Computed values

Task: estimate the RPBE against the same mixture relaxed again result for monoclinic Sc5Se6 [C2/m, #12] (compare: mixture).
Answer: RPBE energy relative to the mixture of competing phases -17 meV/atom